Calculations on Ca2Pd2Al3 (space group C2/m) with r2SCAN yield an elastic modulus c46 of 2.1 GPa. Calculations on PdFe4Zr5 (space group P4/mmm, #123) with r2SCAN yield a mean Zr Bader volume of 14.8 Å^3, a mean Fe Bader volume of 18.6 Å^3 and a mean Pd Bader volume of 22.2 Å^3. Calculations on HfCdMgLi2O5 (space group C2, #5) (gap: HSE06, wavelength: 589, thickness: 500) with r2SCAN yield a calculated Kane energy at the minimum direct band gap of 0.50 eV. With r2SCAN, we obtain for RhSbP (space group P21/c, #14) (at 300 kelvin) a frequency at which the normalised accumulated lattice thermal conductivity reaches 50% of 66 1/cm and a frequency at which the normalised accumulated lattice thermal conductivity reaches 90% of 125 1/cm. Calculations on GdRbSe4 (space group P4/nbm, #125) with r2SCAN+rVV10 yield a separation of the two highest valence bands in the VBM spin channel of 0.62 eV. Calculations on CoZnSi2O6 (space group C2/c, #15) with r2SCAN+U yield an rms atomic displacement of zinc per Cartesian direction at 298 K of 0.084 Å, an rms atomic displacement of cobalt per Cartesian direction at 298 K of 0.076 Å, an rms atomic displacement of silicon per Cartesian direction at 298 K of 0.066 Å and an rms atomic displacement of oxygen per Cartesian direction at 298 K of 0.085 Å. With r2SCAN, we obtain for BiIn2Te (space group R-3m, #166) a ħω_max of 14 meV. Calculations on NbCsB2O6 (space group Pmn21, #31) with HSE06 yield a formation energy of -2.6 eV atom⁻¹. With LAK, we obtain for Ga2AlP2Sb (space group Cm, #8) (biaxially strained by +2% in the (100) plane, cell otherwise fixed) a calculated bandgap energy of 1.3 eV. With r2SCAN, we obtain for Sn2Pd2Sc (space group Pmmn, #59) a mean imaginary dielectric constant ε₂ due to interband transitions at wavelengths of 800 to 2500 nm of 28. With r2SCAN+rVV10, we obtain for UHICl (space group R3m, #160) an EFG tensor eigenvalue Vzz for H of -0.41 ×10²¹ V/m², an EFG asymmetry parameter η at the H site of 0.08, a magnitude of the H quadrupole coupling constant of 0.028 MHz, a maximum hydrogen nuclear quadrupole resonance (NQR) frequency of 0.022 MHz, an EFG tensor eigenvalue Vzz for I of 9.32 ×10²¹ V/m² and an EFG asymmetry parameter η at the I site of 0.01. With OFR2, we obtain for antifluorite sodium monosulfide a formation energy of -1.1 eV atom⁻¹. Measurements on it find a formation enthalpy of -364.8 kJ/mol (298 K). Calculations on dipotassium dodecafluorododecaborate (space group C2/c, #15) with r2SCAN yield a bulk modulus B0 of 16 GPa. Calculations on HfZr8 (space group P6/mmm) with r2SCAN yield an elastic modulus c11 of 177 GPa, an elastic modulus c12 of 68.9 GPa, an elastic modulus c13 of 46.7 GPa, an elastic modulus c33 of 218 GPa and an elastic modulus c44 of 43.2 GPa. Calculations on Ni6GeAs (space group P4/mmm, #123) with SCAN (remark: doubtful: it includes the strain energy of another functional's geometry) yield a formation energy of -0.2 eV atom⁻¹. Calculations on AlGaIn2P4 (space group P2221, #17) with r2SCAN+rVV10 yield a magnetic moment per atom of 0.0 Bohr magnetons per atom. With r2SCAN+rVV10, we obtain for a film of orthorhombic K2PtS2(011) on trigonal Te(10-10) an interfacial work of separation of 0.433 J/m², a shortest nearest-neighbor distance across the interface of 3.03 Å and an interface dipole potential step ΔV of -1.51 eV. Calculations on indium sesquiselenide (space group C2/m, #12) (at 300 kelvin) with r2SCAN+rVV10 yield a lattice thermal conductivity κL of 0.84 W m-1 K-1, a lattice thermal conductivity κl in the absence of isotopic disorder of 0.84 W m-1 K-1, a lattice thermal conductivity of a polycrystal with 100 nm grains of 0.72 W m-1 K-1, a thermal diffusivity of the lattice of 0.55 mm²/s, a CV/V of 1.54 MJ/(m³ K) and an anharmonic phonon line width in % of frequency (heat-capacity-weighted average) of 6.6. Experiment gives In2Se3 (α) a thermal conductivity of 1.05 W/(m K) (300 K). With PBEsol, we obtain for Al4NPAs2 (space group I-4, #82) (remark: without LO-TO splitting) a top zone-centre optical mode of 581 1/cm. With r2SCAN with HSE06 band edges, we obtain for a substitutional Li impurity at the Mg site in magnesium selenate (space group Cmcm, #63) (remark: further charges may be stable) an emission FWHM at room temperature for electron capture in charge state 0 of 0.78 eV. Calculations on Sc2GeSe (space group Pmmn, #59) with r2SCAN yield an average QTAIM charge of Sc of 1.62 e, an average QTAIM charge of Ge of -1.83 e and an average QTAIM charge of Se of -1.41 e. Calculations on C12H5CrF10O2P (space group P-1, #2) with r2SCAN+rVV10 yield a calculated bandgap energy of 3.0 eV. With r2SCAN, we obtain for GaNi2Hf2 (space group Cmmm, #65) a magnitude of the Ni quadrupole coupling constant of 27.7 MHz, a maximum nickel nuclear quadrupole resonance (NQR) frequency of 13.9 MHz, an EFG tensor eigenvalue Vzz for Ga of -10.4 ×10²¹ V/m², an EFG asymmetry parameter η at the Ga site of 0.44, a magnitude of the Ga quadrupole coupling constant of 42.8 MHz and a maximum gallium nuclear quadrupole resonance (NQR) frequency of 22.1 MHz. Calculations on pyrochroite Mn(OH)2 (space group P-3m1) with r2SCAN+U+rVV10 yield an interlayer sliding barrier of 11.54 meV/Å^2.